Computed values

TiNiSn(110) (F$\bar{4}$3m)/BaPbO$_{3}$(001) (Imma) interface / r²SCAN+rVV10 / ideal work of separation 4.40 J m-2 / shortest nearest-neighbour distance across the interface 1.82 angstrom
Li$_{2}$V$_{2}$O$_{3}$(PO$_{4}$)$_{2}$ in P2$_{1}$2$_{1}$2, #18 / r²SCAN shifted to the HSE06 gap / refractive index along the a axis at 589 nm 2.02 / real part of the refractive index for E ∥ b at 589 nm 1.97 / real part of the refractive index for E ∥ c at 589 nm 1.86
C$_{16}$H$_{12}$NiO$_{12}$ in P$\bar{1}$, #2, (1$\bar{1}$1) facet, terminated by H$_{2}$O (out of H$_{2}$O$_{2}$) over half a plane of H, O (out of H$_{2}$O$_{2}$) and H$_{2}$O / r²SCAN+rVV10 / m$_{loc}$ of the uppermost Ni sites 1.68 μ_B
Na$_{2}$PdC$_{2}$ in P$\bar{3}$m1, #164 / r2SCAN / (∂E$_{g}$/∂T)_V at 300 K -0.28 meV/K / zero-point vibrational correction to the bandgap without lattice expansion -88 meV / vibrational correction to the static bandgap at 300 K without lattice expansion -144 meV
Eu2SBr2 in R-3m / r²SCAN+rVV10 / conduction-band effective mass parallel to the ab plane 0.43 m0 / effective electron mass in the c direction 27 m0
Y2MoCrSi2C in Cm, (20-1) surface, ending in half a plane of Y over Cr / r2SCAN / vacuum work function 3.51 eV
Ba3Al2F12 in Pnnm / r2SCAN / K/μ 1.94 / longitudinal sound velocity 4.79 km s⁻¹ / transverse sound velocity 2.65 km s⁻¹ / mean sound velocity v$_{m}$ 2.95 km s⁻¹ / T$_{D}$ 364 K / minimum lattice thermal conductivity κ$_{min}$ 0.96 W m⁻¹ K⁻¹
Tl5AsBr8 in F-43m / r²SCAN+rVV10 / minimum As–Br interatomic distance 2.52 angstrom / minimum Tl–Br interatomic distance 3.11 angstrom
monolayer SnSe2 on Bi(01-12) / r²SCAN+rVV10 / ideal work of separation (unrelaxed) 0.421 J m-2 / monolayer–substrate separation 3.23 angstrom / work function Φ of the contact 4.27 eV / vacuum level shift on adding the 2D layer 0.929 eV
MgZn$_{2}$Cl$_{6}$ in C2/m, #12, under biaxial strain of -2.25% in the (001) plane, other dimensions fixed / r2SCAN / electron effective mass m* 0.81 m0
Pd$_{3}$B in Pnma, #62 / r2SCAN / g(E$_{F}$) 0.36 per eV per atom
Cs$_{2}$H$_{2}$SiP$_{4}$O$_{14}$ in P$\bar{1}$, #2, (001) facet, terminated by O over Cs / r2SCAN / O surface-atom displacement along the outward normal, referenced to the slab center 0.03 angstrom